dilithium oxide [P42/mnm] by HSE => cell volume V 55.66 Å³, number of atoms in the cell 6
NaZn2AlSe4 [I-42m] by GGA-PBEsol => volume of the unit cell 388.6 Å³, number of formula units Z 2
W4MoS7Se3 [Cm] by rVV10 => cell volume 585.4 Å³, number of atoms in the cell 30
Sc2YInO6 [R3] by LDA => unit-cell volume (hexagonal axes) 366.1 Å³, number of atoms in the cell 30, volume per atom 12.20 Å³
W2Ru [I4/mmm] by SCAN+rVV10 => unit cell volume 90.68 Å³, number of formula units Z 2
LuSCl [Pmmn] by r²SCAN+rVV10 => cell volume (6 atoms) 150.5 Å³
RuTa2O7 [Pmmm] by r²SCAN+rVV10 => unit cell volume 125.6 Å³, number of atoms in the cell 10, volume per atom 12.56 Å³
Mg2AlO2(BO3) [Pbam] by r²SCAN => unit cell volume 321.8 Å³, number of atoms in the cell 36, volume per atom 8.940 Å³
TaI4Br [P-1] by r²SCAN+rVV10 => conventional cell volume (12 atoms) 450.6 Å³
C8H12S4 [P-1] by HSE06+D3 => unit cell volume (24 atoms) 274.7 Å³
cadmium phosphite [R-3] by r²SCAN => unit cell volume (hexagonal axes, 108 atoms) 1339 Å³
Hf4Mo [R-3m] by LAK => volume of the unit cell (hexagonal axes, Z = 3) 323.2 Å³